[r²SCAN] CoSi2 in Pnnm: length of lattice vector a = 5.394 Å, cell parameter along the b axis = 5.602 Å, unit-cell edge length c = 2.605 Å, density ρ = 4.857 g/cm^3, mean nearest-neighbor separation = 2.273 Å [experimental value: CoSi2 (Fm-3m): density = 4.9 g/cm³ (300 K)]
[HSE] monoclinic Ag2FeO6Te in P2_1/c: computed band gap in one spin channel = 2.60 eV
[r2SCAN+U] monoclinic F2FeLi3O2 in P2/c: E_hull = 83 meV per atom, density ρ = 3.47 g/cm^3
[r2SCAN+rVV10] tetragonal barium disulfide in I4/mcm: 11 component of the elastic stiffness tensor in Voigt notation = 69.8 GPa, 12 component of the elastic stiffness tensor in Voigt notation = 48.8 GPa, 13 component of the elastic stiffness tensor in Voigt notation = 29.7 GPa, 33 component of the elastic stiffness tensor in Voigt notation = 82.8 GPa, 44 component of the elastic stiffness tensor in Voigt notation = 21.6 GPa, 66 component of the elastic stiffness tensor in Voigt notation = 38.4 GPa
[r²SCAN] Ba6Cu4Sc3InO10S4 in Amm2, (110) surface: E_surf = 0.8 J m-2
[r2SCAN with HSE06 band edges] trigonal AgScSe2 in P-3m1, Ag vacancy defect (Vac_Ag), in the growth that favours it most: defect formation enthalpy with the Fermi energy at midgap = -0.38 eV
[r²SCAN] monoclinic aluminum orthovanadate(0 0 1) in C2/m, 2 O termination above Al, from the bulk band edges: E_vac − E_CBM = 4.8 eV
[r²SCAN] CaP12Ru4 skutterudite: avg. Bader vol. (Ca) = 12.9 Å³, avg. Bader vol. (Ru) = 15.4 Å³, avg. Bader vol. (P) = 15.6 Å³
[r²SCAN] orthorhombic GeMg2N4Sn in Pmn2_1 (remark: signs depend on the cell's orientation): ionic Pockels coefficient r33 = -1.61 pm/V, ionic Pockels coefficient r23 = 1.01 pm/V, ionic Pockels coefficient r13 = 0.79 pm/V, ionic Pockels coefficient r51 = 0.59 pm/V, ionic Pockels coefficient r42 = 0.53 pm/V
[r2SCAN with HSE06 band edges] Zr5Ge3/Ge(110) stack: φ_Bn = 0.554 eV, φ_Bp = 0.0989 eV
[r²SCAN] orthorhombic Ir3O8Ru in Immm: Ru-site field-gradient asymmetry parameter = 0.97, absolute value of the nuclear quadrupole coupling constant of ruthenium = 126 MHz, highest ν_NQR(Ru) = 33.4 MHz
[r²SCAN] cubic NiSc4Zn in F-43m: Sc-3d N(E_F) per eV per Sc atom = 1.07, Ni-3d N(E_F) per eV per Ni atom = 0.26, Zn-3d N(E_F) per eV per Zn atom = 0.015
[r²SCAN] scheelite-type praseodymium(III) arsenate (remark: 4f levels left out): E_hull = 0.0 meV per atom, density ρ = 5.97 g/cm^3
[r²SCAN] La2MgAg in P4/mmm: magnetization M = 0.1 Bohr magnetons per atom
[r²SCAN] monoclinic BIN2Sr2 in P2_1/m: hole effective mass along [010] = 4.0 m_e, hole effective mass at 11° from the c* axis = 10 m_e, effective mass of holes at 11° to the a-axis = 29 m_e
[r²SCAN] La8Ir3PdAu4 in R-3m: average Bader charge of La = 1.48 e, average Bader charge of Ir = -1.84 e, average Bader charge of Pd = -1.44 e, average Bader charge of Au = -1.23 e